First-principles data

Calculations on MoP (Pnma, no. 62) with r²SCAN yield a resistivity at 300 K (a) of 32 μΩ cm, a resistivity at 300 K (b) of 40 μΩ cm and a resistivity at 300 K (c) of 71 μΩ cm.

Calculations on ordered Zr$_{0.5}$Ti$_{0.5}$Sb$_{0.5}$As$_{0.5}$ (P-6m2, no. 187) with r²SCAN yield a mean interband ε2 from 800 to 2500 nm of 33.

Calculations on C24H23NO5S (P1) with r2SCAN+rVV10 yield a mean Bader basin volume (C) of 9.7 Å³, a mean Bader basin volume (H) of 6.2 Å³, a mean Bader basin volume (O) of 17.2 Å³, a mean Bader basin volume (N) of 13.2 Å³ and a mean Bader basin volume (S) of 27.8 Å³.

With r²SCAN, we obtain for Ca4CuAu3 (Pmm2) a reflectance (450 nm) of 46 %, a reflectance (550 nm) of 51 %, a reflectance (633 nm) of 53 % and a reflectance (650 nm) of 55 %.

With r²SCAN, we obtain for YWB4 (Pbam) (remark: without LO-TO splitting) a highest zone-center phonon frequency of 876 cm⁻¹.

Calculations on Ti$_{2}$MnB$_{2}$ (P4/mbm, no. 127) with r²SCAN yield a states at the Fermi level of 0.26 per eV per atom.

With r2SCAN+rVV10, we obtain for Cs2TcI2Br4 (I4/mmm) a nearest neighbours (Tc–Br) of 2.53 Å, a nearest neighbours (Tc–I) of 2.74 Å and a nearest neighbours (Cs–Br) of 3.83 Å.

Calculations on CaAg$_{3}$ (R-3m, no. 166) with r²SCAN yield a mean Bader basin volume (Ca) of 15.4 Å³ and a mean Bader basin volume (Ag) of 23.2 Å³.